Simulation summary

r2SCAN predicts that rhombohedral LaPtRh2 (R-3m, No. 166) has an E_hull of 0.0 meV atom⁻¹, an atomization energy per atom of 5.87 eV/atom, a Fermi-level density of states of 0.48 per eV per atom, an unrenormalized Sommerfeld coefficient γ0 of 4.52 mJ/(mol K²), a volumetric mass density of 12.14 g cm⁻³ and a formation enthalpy with spin-orbit coupling of -0.741 eV/atom.
r2SCAN predicts that tetragonal SSc5Se4 (I4/m, No. 87) has an E_hull of 36 meV atom⁻¹, an atomization energy per atom of 5.19 eV/atom, a Fermi-level density of states of 0.38 per eV per atom, an unrenormalized Sommerfeld coefficient γ0 of 8.9 mJ/(mol K²) and a volumetric mass density of 4.78 g cm⁻³.
r2SCAN gives cubic CuPdZn2 (Fm-3m, No. 225) an E_hull of 25 meV atom⁻¹, an atomization energy per atom of 3.06 eV/atom, a Fermi-level density of states of 0.30 per eV per atom, an unrenormalized Sommerfeld coefficient γ0 of 2.80 mJ/(mol K²) and a volumetric mass density of 9.39 g cm⁻³.
r2SCAN+rVV10 predicts that orthorhombic Ni2SeTaTe (Pnma, No. 62) has an E_hull of 0.0 meV atom⁻¹, an atomization energy per atom of 5.18 eV/atom, a Fermi-level density of states of 0.52 per eV per atom, an unrenormalized Sommerfeld coefficient γ0 of 6.15 mJ/(mol K²), a volumetric mass density of 9.08 g cm⁻³ and a formation enthalpy with spin-orbit coupling of -0.502 eV/atom.
r2SCAN gives rhombohedral CLa8N3O4 (R-3m, No. 166) an E_hull of 6 meV atom⁻¹, an atomization energy per atom of 6.25 eV/atom, a Fermi-level density of states of 0.28 per eV per atom, an unrenormalized Sommerfeld coefficient γ0 of 10.4 mJ/(mol K²) and a volumetric mass density of 7.04 g cm⁻³.
r2SCAN gives monoclinic Al6MgPd3 (P21/m, No. 11) an E_hull of 79 meV atom⁻¹, an atomization energy per atom of 4.10 eV/atom, a Fermi-level density of states of 0.27 per eV per atom, an unrenormalized Sommerfeld coefficient γ0 of 6.4 mJ/(mol K²) and a volumetric mass density of 5.08 g cm⁻³.
r2SCAN predicts that orthorhombic In2Pd5Rh (Pbam, No. 55) has an E_hull of 76 meV atom⁻¹, an atomization energy per atom of 4.23 eV/atom, a Fermi-level density of states of 0.91 per eV per atom, an unrenormalized Sommerfeld coefficient γ0 of 17.04 mJ/(mol K²) and a volumetric mass density of 11.33 g cm⁻³.
r2SCAN predicts that TiNbRhAu (P4mm) has an E_hull of 92 meV atom⁻¹, an atomization energy per atom of 5.44 eV/atom, a Fermi-level density of states of 1.02 per eV per atom, an unrenormalized Sommerfeld coefficient γ0 of 9.60 mJ/(mol K²), a volumetric mass density of 11.34 g cm⁻³ and a formation enthalpy with spin-orbit coupling of -0.460 eV/atom.
r2SCAN predicts that Ba12SrAu5 (Immm) has an E_hull of 43 meV atom⁻¹, an atomization energy per atom of 2.85 eV/atom, a Fermi-level density of states of 0.89 per eV per atom, an unrenormalized Sommerfeld coefficient γ0 of 37.6 mJ/(mol K²), a volumetric mass density of 5.30 g cm⁻³ and a formation enthalpy with spin-orbit coupling of -0.438 eV/atom.
r2SCAN gives tetragonal FeGa3Pd12 (P4/mmm, No. 123) an E_hull of 49 meV atom⁻¹, an atomization energy per atom of 4.27 eV/atom, a Fermi-level density of states of 0.75 per eV per atom, an unrenormalized Sommerfeld coefficient γ0 of 28.3 mJ/(mol K²) and a volumetric mass density of 10.97 g cm⁻³.
r2SCAN+rVV10 predicts that La3RuSb (Pnma) has an E_hull of 0.0 meV atom⁻¹, an atomization energy per atom of 5.25 eV/atom, a Fermi-level density of states of 0.62 per eV per atom, an unrenormalized Sommerfeld coefficient γ0 of 7.35 mJ/(mol K²), a volumetric mass density of 7.09 g cm⁻³ and a formation enthalpy with spin-orbit coupling of -0.816 eV/atom.
r2SCAN predicts that orthorhombic Ba2Mg (Pnma, No. 62) has an E_hull of 16 meV atom⁻¹, an atomization energy per atom of 1.96 eV/atom, a Fermi-level density of states of 0.43 per eV per atom, an unrenormalized Sommerfeld coefficient γ0 of 3.03 mJ/(mol K²) and a volumetric mass density of 3.37 g cm⁻³.
r2SCAN gives tetragonal CrHf3Pt12 (P4/mmm, No. 123) an E_hull of 1 meV atom⁻¹, an atomization energy per atom of 6.62 eV/atom, a Fermi-level density of states of 0.54 per eV per atom, an unrenormalized Sommerfeld coefficient γ0 of 20.3 mJ/(mol K²), a volumetric mass density of 19.23 g cm⁻³ and a formation enthalpy with spin-orbit coupling of -0.919 eV/atom.
r2SCAN predicts that orthorhombic GaRh3Y3 (Cmcm, No. 63) has an E_hull of 22 meV atom⁻¹, an atomization energy per atom of 5.39 eV/atom, a Fermi-level density of states of 0.55 per eV per atom, an unrenormalized Sommerfeld coefficient γ0 of 9.03 mJ/(mol K²) and a volumetric mass density of 7.51 g cm⁻³.
r2SCAN predicts that Ta5Rh4Pt (P4/mmm) has an E_hull of 27 meV atom⁻¹, an atomization energy per atom of 7.26 eV/atom, a Fermi-level density of states of 0.70 per eV per atom, an unrenormalized Sommerfeld coefficient γ0 of 16.4 mJ/(mol K²), a volumetric mass density of 15.97 g cm⁻³ and a formation enthalpy with spin-orbit coupling of -0.539 eV/atom.
r2SCAN gives MnRuRhSn (F-43m) an E_hull of 11 meV atom⁻¹, an atomization energy per atom of 4.95 eV/atom, a Fermi-level density of states of 0.52 per eV per atom, an unrenormalized Sommerfeld coefficient γ0 of 4.88 mJ/(mol K²), a volumetric mass density of 10.35 g cm⁻³ and a formation enthalpy with spin-orbit coupling of -0.394 eV/atom.